Calculations on La4CrOS6 (Cm) with r²SCAN yield an enthalpy of formation of -2.43 eV per atom. Calculations on EuRhF6 (P-1) with r²SCAN yield a ΔE_hull of 56 meV atom⁻¹, an atomization energy per atom of 4.46 eV per atom and a density of 5.16 g/cm3. Calculations on Sr₄Te₃ (R3̄m) (uniaxial ε_[11̄00] = -2.4%, ε⊥ = 0) with LDA yield a total energy per atom referenced to zero strain of 3.196 meV atom⁻¹ and a stress along the uniaxial loading direction (positive for tension) of -1.131 GPa. Calculations on ZnAl₂SeS₃ (P1) with r2SCAN shifted to the HSE06 gap yield a refractive index at 589 nm at 42° to the c axis of 2.31, a refractive index at 589 nm at 51° to the c axis of 2.32 and a 589 nm refractive index along an indicatrix axis inclined at 43° to b of 2.33. With r²SCAN, we obtain for Y₃Pt₂Zn₃ (P6̄2m) a free-carrier plasma frequency of 3.73 eV, an rms band velocity at the Fermi level of 4.32 ×10⁵ m/s, a ρ0 × λ of 17.4 ×10⁻¹⁶ Ω m², a minimum plasma frequency of 3.06 eV, a ħω_p (max) of 4.80 eV and an electrical resistivity times electron mean free path (ρ·λ) for transport along the best axis of 10.0 ×10⁻¹⁶ Ω m². Calculations on La4Sb3 (I-43d) with r²SCAN yield a temperature coefficient of resistivity at 300 K of 0.34 % per K, an electrical resistivity at 77 K of 40 μΩ·cm, a 300 K resistivity of a 8 nm line along the most conductive of the three axes of 220 μΩ·cm, an electronic mean free path λ at T = 300 K weighted by contribution to the current of 1.5 nm, a Drude lifetime τD at T = 300 K of 6.0 fs and a Wiedemann–Franz electronic thermal conductivity at 300 K of 3.9 W/m-K. With r²SCAN, we obtain for CuSc2B4O10 (P21/c) a ΔE_hull of 11 meV atom⁻¹, an atomization energy per atom of 6.61 eV per atom and a density of 4.15 g/cm3. With r²SCAN, we obtain for Sr₃In₂Si₄ (C2/m) a colour parameter L* of 75, an a* value of 2, a CIE 1976 b* coordinate of -3 and a chroma C* of 4. Calculations on Cs4Ge3Br10 (I4/mmm) with HSE06 yield a computed direct band gap of 1.26 eV and a computed energy gap including spin-orbit interaction of 1.18 eV. With r²SCAN, we obtain for Ra₂AmSbO₆ (R3̄m) an oxygen electric field gradient (Vzz) of 7.18 ×10²¹ V/m², an EFG asymmetry (O) of 0.04, an absolute value of the nuclear quadrupole coupling constant of oxygen of 4.45 MHz and a frequency of the uppermost O NQR line of 1.33 MHz. Calculations on Sc₂Rh₃Ga₂ (C2/m) with r²SCAN yield a reflectivity (450 nm) of 40 %, a reflectivity (550 nm) of 48 %, a reflectivity (633 nm) of 53 % and a reflectivity (650 nm) of 53 %. With PBEsol, we obtain for Na2LiWO3F3 (R3) a computed bandgap energy of 4.52 eV. With r2SCAN+rVV10, we obtain for a self-trapped hole polaron in PbIBr (lead bromide iodide) (Pnma) a trapping energy of 0.27 eV, an energy level above the valence band maximum of 1.31 eV and an energy cost of the lattice distortion of 1.04 eV. Calculations on Sr₂Cu₃ZnGe₄ (P4̄m2) with r²SCAN yield a spectral width of the indefinite-permittivity range of 0.00 eV and an average interband ε₂ between 800 and 2500 nm of 26. With r2SCAN with spin–orbit coupling, we obtain for holes in KH₃F₄ (R3̄c) (remark: The holes are so heavy that they may hop rather than move in bands, which the calculation assumes) a maximum PF/τ at 300 K of 11 ×10¹⁰ W/(m K² s), a maximum PF/τ at 600 K of 11 ×10¹⁰ W/(m K² s) and a maximum PF/τ at 900 K of 9.8 ×10¹⁰ W/(m K² s). With r2SCAN+rVV10, we obtain for K₂NaOI (P4/mmm) a CBM effective mass of 0.37 mₑ. Calculations on Y₂RuPt₃Al₄ (P4̄m2) with r²SCAN yield a dNN(Pt–Al) of 2.44 Å, a dNN(Ru–Al) of 2.46 Å and a dNN(Y–Ru) of 3.18 Å. With LDA, we obtain for MoN (molybdenum mononitride) (P6₃/mmc) (uniaxial ε_[11̄00] = +2.4%, ε⊥ = 0) a DOS near EF (about ±0.2 eV) of 0.412 states/eV per atom. With r2SCAN+rVV10, we obtain for Ge–As–Se glass (20 at.% Ge, 30 at.% As and 50 at.% Se) (remark: a learned potential made the glass; this method failed its lab check; its conductivities tend to be low) a κ at 300 K in the Allen-Feldman model of 0.152 W/m-K and a thermal diffusivity D at T = 300 K of 0.113 mm²/s. Calculations on K₂PuSbS₄ (P2/m) with r2SCAN+rVV10 yield a dNN(Sb–S) of 2.78 Å, a dNN(Pu–S) of 2.80 Å and a dNN(K–S) of 3.17 Å. With r²SCAN, we obtain for BaUTiO₆ (P2₁/c) a ΔE_hull of 0.0 meV atom⁻¹, an atomization energy per atom of 6.66 eV per atom, a density of 6.19 g/cm3 and a formation energy per atom including spin-orbit coupling of -3.430 eV per atom. Calculations on Zr₄Ni₂H₉ (P1̄) with r²SCAN yield an average Bader volume of Zr of 13.2 Å^3, an average Bader volume of Ni of 14.8 Å^3 and an average Bader volume of H of 5.4 Å^3. With r²SCAN, we obtain for Rb₂PbRh₃F₁₂ (R3̄m) a N(EF) including spin-orbit coupling of 0.22 per eV per atom. With r²SCAN, we obtain for RhPdZnGa (P4mm) an unscreened intraband plasma energy of 5.53 eV, a lowest unscreened intraband plasma energy over electric-field directions of 4.81 eV, a lowest plasmon energy of 13.92 eV, a plasmonic FOM (−Re ε/Im ε) at 633 nm of 0.20, an absorptance averaged over the solar spectrum in the opaque limit of 42 % and a daylight transmittance of a 10 nm film of 34 %.